DFT results

Ni2MoS2Se4 in P3m1 was studied in r2SCAN, where its DOS near E<sub>F</sub> (about ±0.2 eV) equals 0.440 states/eV per atom.

SrCu3S2O2 in Amm2 was studied in r2SCAN, where its E<sub>form</sub> equals -0.85 eV/atom.

Within r²SCAN+rVV10, La<sub>2</sub>NSb in P4/nmm, tetragonal is found to have a V<sub>zz</sub> at the Sb nucleus of -0.75 ×10²¹ V/m², an asymmetry parameter η of the Sb EFG tensor of 0.00, an abs(C<sub>Q</sub>) for Sb of 9.84 MHz, a highest-frequency Sb NQR line of 2.95 MHz, a V<sub>zz</sub> at the N nucleus of -1.32 ×10²¹ V/m² and an asymmetry parameter η of the N EFG tensor of 0.00.

Within HSE06, CN<sub>6</sub>O in Pnma, orthorhombic is found to have a calculated minimum direct band gap of 4.94 eV and a calculated band gap in the presence of spin-orbit coupling of 4.94 eV.

double perovskite Eu<sub>2</sub>HoO<sub>6</sub>Ta (600 K) was studied in r2SCAN, where its phonon thermal conductivity along the a axis equals 2.1 W/mK, its lattice thermal conductivity along [010] equals 2.1 W/mK and its c-axis lattice thermal conductivity equals 2.2 W/mK.

Holes in 3R beta-CuSCN in R3m was studied in HSE06+SOC, where its Seebeck coefficient α for a doping density of 1e+18/cm³ at 600 K equals 633 μV K⁻¹, its Seebeck coefficient α for a doping density of 1e+19/cm³ at 600 K equals 435 μV K⁻¹, its Seebeck coefficient α for a doping density of 1e+20/cm³ at 600 K equals 242 μV K⁻¹ and its Seebeck coefficient α for a doping density of 1e+21/cm³ at 600 K equals 85 μV K⁻¹.

ordered GaSb<sub>0.75</sub>As<sub>0.25</sub> in I-42m, tetragonal was studied in r²SCAN+rVV10 and r²SCAN, where its average electronic contribution to the dielectric constant equals 14.54. In the lab, GaSb0.75As0.25 (alloy) shows an electronic permittivity of 12.1 (film, 77 K, spectral thermal emittance).

AlFePu in C2/m, monoclinic was studied in r2SCAN, where its unscreened plasma frequency equals 2.69 eV, its square root of the mean-square Fermi velocity equals 2.75 ×10⁵ m/s, its product of resistivity and mean free path equals 21.8 ×10⁻¹⁶ Ω m², its minimum plasma energy ħω_p equals 2.08 eV, its plasma frequency along the direction where it is highest equals 3.09 eV and its resistivity–mean free path product along the best axis equals 14.6 ×10⁻¹⁶ Ω m².

Ca<sub>2</sub>Ga<sub>4</sub>Pt<sub>3</sub>Sn in P-4m2, tetragonal was studied in r2SCAN, where its 5d-projected electron count per Pt site in the occupied bands equals 9.1, its occupied Pt 5d band centre relative to E<sub>F</sub> equals -3.58 eV, its 4s-projected electron count per Ga site in the occupied bands equals 1.3, its occupied Ga 4s band centre relative to E<sub>F</sub> equals -6.78 eV, its 4p-projected electron count per Ga site in the occupied bands equals 2.4 and its occupied Ga 4p band centre relative to E<sub>F</sub> equals -3.48 eV.

Within HSE06, a F-on-O substitution (FO) in Dion–Jacobson Ba<sub>2</sub>CsO<sub>10</sub>Ta<sub>3</sub> (2h site at (0.5, 0.5, 0.1)) is found to have a (+1/0) thermodynamic transition level above the valence band edge of 3.38 eV and a (+1/0) thermodynamic transition level below the conduction band edge of 0.00 eV.

Within r2SCAN, AuSn4 in I41/a is found to have a CIE L* of 90, a color coordinate a* of 1, a CIE 1976 b* coordinate of 1 and a chroma (C*<sub>ab</sub>) of 1.

Within HSE06, H<sub>4</sub>Mg<sub>2</sub>Ni in Imm2, orthorhombic is found to have a calculated band gap of 0.95 eV. Experimentally, H4Mg2Ni (low-temperature monoclinic, C2/c) has a band gap of 1.68 eV (powder, resistivity and reflection).

a CoMn<sub>3</sub>(001) slab in Cmcm, orthorhombic was studied in r2SCAN, where its workfunction equals 4.59 eV.

IrNbRu<sub>2</sub> in P4/mmm, tetragonal was studied in r2SCAN, where its real permittivity ε′ at 633 nm equals 6.7 and its imaginary part of the dielectric function at 633 nm equals 32.

Within r2SCAN, ScPd3Au3 in R-3 is found to have a CIE L* of 79, a color coordinate a* of 1, a CIE 1976 b* coordinate of 1 and a chroma (C*<sub>ab</sub>) of 1.

Within r2SCAN, B<sub>2</sub>Ta in I4<sub>1</sub>/amd, tetragonal is found to have an a-axis resistivity at room temperature of 8.9 μΩ·cm and a resistivity parallel to c at room temperature of 9.8 μΩ·cm. As measured, B2Ta (P6/mmm) has a resistivity of 33 μΩ cm (298 K) and a resistivity of 14 μΩ cm.

A Si-on-As substitution (SiAs) (site 2 of 4) in Al<sub>3</sub>As<sub>4</sub>B<sub>3</sub>Sb<sub>2</sub> in P3m1, trigonal (1/12 substitution) was studied in mBEEF, where its calculated HOMO-LUMO energy gap ΔE<sub>HL</sub> equals 0.000 eV.

a CuSeTe<sub>2</sub>Y<sub>4</sub>(001) slab in P2/m, monoclinic (top layer half a layer of Te, then 2 Y) was studied in r²SCAN+rVV10, where its out-of-plane displacement of outer tellurium atoms (positive away from the slab centre) equals -0.03 Å.

Within r²SCAN+rVV10, Fm-3m Au(100) on C2/m TaSb2(20-1), fit 2 is found to have a W<sub>sep</sub> of 1.89 J m⁻², a shortest nearest-neighbour distance across the interface of 2.59 Å and a contact potential difference Φ(Au) − Φ(TaSb<sub>2</sub>) of 0.232 eV.

Within r2SCAN, Al<sub>2</sub>AmCmO<sub>6</sub> in Imm2, orthorhombic is found to have an electron effective mass m<sub>n</sub>* (density of states) of 2.5 m_0, a N<sub>c</sub> at room temperature of 9.9e+19 cm⁻³, an energy distance to the next-lowest conduction band with the same spin orientation of 2.55 eV, a separation between the spin-up and spin-down conduction band minima of 2.68 eV, a hole effective mass m<sub>p</sub>* of 2.7 m_0 and a hole density-of-states effective mass of 2.4 m_0.

MgO<sub>4</sub>Sr in C2, monoclinic was studied in HSE06, where its cell volume per atom equals 12.3 Å³ per atom.

AgF<sub>6</sub>FrIn in P-1, triclinic was studied in r2SCAN, where its cell volume per atom equals 18.7 Å³ per atom.

Within HSE06, AgCoCuNi in Pmm2, orthorhombic (ε_[001] = -1%, uniaxial) is found to have a DOS near E<sub>F</sub> (about ±0.2 eV) of 0.307 states/eV per atom, a spin polarisation in the vicinity of the Fermi level of -34.53 % and a maximum site-projected spin moment of 2.187 Bohr magnetons.

Within r2SCAN, YCoAl in P-62m is found to have a net magnetic moment μ of 0.00 μB/atom.